Crystal; Symmetry; Method; CIE 1976 lightness; a* coordinate in CIELAB color space; CIE 1976 b* coordinate; Chroma (C*ab)
Ti2Ni2Ag; P4/mbm; r²SCAN; 78; 2; -1; 2
Mg3In4Al; I4/mmm; r²SCAN; 95; 0.00; 0.00; 0.00
CrCo2Ni; P4/mmm; r²SCAN; 87; -2; 0.00; 2
Y6SbP3Se2; C2/m; r²SCAN; 59; 0.00; -6; 6
LaRhAg2; I4/mmm; r²SCAN; 76; -3; -1; 3
ScRuH; Pmma; r²SCAN; 75; 2; 4; 4
Sr2Zn7Ga; P-4m2; r²SCAN; 88; -5; 7; 9
LaRhGe; P21/c; r²SCAN; 77; 2; 6; 6
Th2Ag; I4/mcm; r²SCAN; 89; 0.00; 0.00; 0.00
RuRh2; I4/mmm; r²SCAN; 92; -1; 2; 3
Y8Sn3GeTe4; R-3m; r²SCAN+rVV10; 67; 2; 2; 3
MgHfIrGa; F-43m; r²SCAN; 73; 1; 3; 3